Calculated properties

cubic InP(111)B with a cubic BaF2(111) overlayer, lattice match 2; r²SCAN+rVV10; interfacial work of separation: 0.397 J m-2; smallest cross-interface atomic separation: 2.15 Å; interface dipole Δ: -0.348 eV
potassium thallium niobium selenide KTl2NbSe4 (I-42m); DFT-PBEsol; lowest zone-center optical phonon frequency (negative if imaginary): 26.80 cm-1; mean electronic dielectric constant ε∞: 7.393; directionally averaged long-wavelength refractive index: 2.719; signed birefringence (nε − nω): -0.429
silver zinc indium sulfide AgZn2InS4 (I-42m), (001) slab, top layer half a layer of Zn, then 2 S, from the bulk band edges; DFT-r2SCAN; surface EA: 4.2 eV
LaPd5Al4 (P4/mmm); r²SCAN+SOC; density of states N(E) averaged over approximately EF ± 0.2 eV: 0.335 states/eV per atom
calcium lanthanum yttrium selenide CaLa3Y2Se6 (C2/m); r²SCAN+rVV10; La 5d orbital occupancy per atom: 2.2; La 4f orbital occupancy per atom: 0.2; mean energy of the filled lanthanum 4f states measured from the Fermi level: -2.42 eV; Y 4d orbital occupancy per atom: 2.1; Se 4p orbital occupancy per atom: 4.6; mean energy of the filled selenium 4p states measured from the Fermi level: -4.68 eV
PbO2 (I41/amd); HSEsol; calculated direct gap Eg,dir: 1.671 eV
NaAs2S3 (Cm); r²SCAN+rVV10; effective hole mass 11° away from the [10−1] direction: 0.99 m0; effective hole mass 14° away from the [101] direction: 2.0 m0; hole effective mass along b: 3.0 m0
magnesium iron tungsten oxide Mg2FeWO6 (P2_1/c); r²SCAN+U shifted to the HSE06 gap; RI (long-wavelength limit): 2.20; optical dielectric constant: 4.85; real part of the complex refractive index at 589 nm: 2.35; optical anisotropy Δn in the long-wavelength limit: 0.057; Δn(589 nm): 0.083; E_onset (direct absorption, α = 1/μm): 2.45 eV
C5H7Cl2N5O (Pnma); r²SCAN+rVV10; calculated band gap: 3.6 eV
intermetallic Zr2Co2Sn (Cmmm); DFT-r2SCAN; d ln M/d ln V: 1.28; bulk modulus of elasticity: 121 GPa
magnesium hafnium oxide MgHfO3 (R-3), (0001) slab; DFT-r2SCAN; surface ionization potential: 6.0 eV
yttrium gallium silicide Y3Ga4Si2 (C2/m); DFT-r2SCAN; density of electronic states at εF: 0.24 per eV per atom
Ru2WSi (P4/mmm); DFT-r2SCAN; elastic shear modulus: 159 GPa; elastic modulus (E): 408 GPa; negative ratio of transverse to axial strain: 0.28; density: 12.8 g/cm³; bulk modulus of elasticity: 312 GPa; elastic anisotropy index Aᵁ: 0.22
intermetallic Zr3Co2IrGa3 (P-62m); DFT-r2SCAN; E_f: -0.6 eV atom⁻¹
intermetallic Sr4Pt3Zn (Pmm2); DFT-r2SCAN; wavelength of the dip in R(λ): 400 nm; R at the reflectance dip: 40 %
Nb2Te3O11 (P21212); DFT-r2SCAN; frequency of the strongest IR mode: 639 cm-1; absolute infrared intensity of the most intense band: 3734 km/mol; total infrared absorption intensity: 24230 km/mol; highest polar LO phonon frequency: 952 cm-1
RbScC2S2O4 (P-1); DFT-r2SCAN; E_f: -1.7 eV atom⁻¹
Ag4Al7 (Cm); DFT-r2SCAN; Ag 4d contribution to N(EF) in states per eV per Ag atom: 0.061; Al 3p contribution to N(EF) in states per eV per Al atom: 0.24
BaH(OH) (P4/nmm); DFT-r2SCAN; energy above the hull (EAH): 0.0 meV atom⁻¹; cohesion energy: 3.85 eV atom⁻¹; density: 4.60 g/cm³
AuCoP (F-43m); r²SCAN+rVV10; E_f: 0.1 eV atom⁻¹
ordered In0.75Al0.25P (P-43m); r²SCAN with HSE06 band edges; p-type limit of EF − EV: -0.16 eV; depth of the n-type pinning level below EC: -0.46 eV
tetragonal PdO (P4_2/mmc), +3% uniaxial deformation along [001], cell otherwise fixed; DFT (LDA); strain energy: 12.77 meV atom⁻¹; σ (uniaxial, tension positive): 11.04 GPa
intermetallic Pd6Cu2Ag (P-6m2); DFT-r2SCAN; Pd 4d orbital occupancy per atom: 9.4; mean energy of the filled palladium 4d states measured from the Fermi level: -2.45 eV; Cu 3d orbital occupancy per atom: 9.8; mean energy of the filled copper 3d states measured from the Fermi level: -2.09 eV; Ag 4d orbital occupancy per atom: 9.9; mean energy of the filled silver 4d states measured from the Fermi level: -4.46 eV
intermetallic TiTa14Nb (Cmmm); DFT-r2SCAN; density of electronic states at εF: 1.29 per eV per atom
intermetallic Pt5Au (P4/mmm); DFT-PBEsol; stiffness matrix element C33: 314.0 GPa; stiffness matrix element C44: 65.52 GPa; Poisson's ratio νH in the Hill approximation: 0.397; longitudinal acoustic velocity (polycrystalline average): 4.016 km s⁻¹; polycrystalline shear wave velocity: 1.660 km s⁻¹; Debye temperature from elastic constants: 225.0 K
PbVOF5 (Pbcm); DFT-r2SCAN; average volume per atom: 14 A^3/atom
Y2V2Ge2C (I4/mmm); DFT-r2SCAN; calculated band gap: 0.0 eV
hafnium selenide HfSe3 (P2_1/m); DFT-r2SCAN; Frohlich mass (hole): 0.82 m0; electron Fröhlich mass: 0.85 m0
La3Ga4Al4 (Immm); DFT-r2SCAN; volume-normalized absorption cross section of a small nanosphere in water (400–700 nm): 13 μm²/μm³; volume-normalized absorption cross section of a small nanosphere in water (700–1350 nm): 4.0 μm²/μm³
bismuth titanium vanadium oxide Bi6TiV2O16 (C2); DFT-r2SCAN; B0: 59 GPa
KH3Se2O8 (P2_1/c), Pr at the K position, chemical potentials set by the host's decomposition products; r²SCAN with HSE06 band edges (remark: further charges may be stable); energy of defect formation with the Fermi level at the gap centre: 2.27 eV
intermetallic CrRh2Ir5 (I4/mmm); DFT-r2SCAN; absolute local spin moment on Cr including SOC: 2.29 μ_B; absolute local spin moment on Rh including SOC: 0.17 μ_B; absolute local spin moment on Ir including SOC: 0.18 μ_B; total spin magnetization with SOC: 1.15 μB per formula unit